First-principles data

Crystal & Symmetry & Theory & Result \\
\hline
FrYTe2 & R-3m & r2SCAN+rVV10 & bulk modulus divided by modulus of rigidity 1.71; longitudinal sound velocity 3.05 km s⁻¹; speed of sound (transverse waves) 1.75 km s⁻¹; average sound speed v_avg 1.94 km s⁻¹; Debye temperature θ_D 169 K; minimum lattice thermal conductivity κ_min 0.31 W/(m·K) \\
delafossite CuInO2 & R-3m & HSE & lattice contribution to the thermal conductivity at 300 K, maximum over all directions (Boltzmann transport, HSE06) 41.89 W/(m·K) \\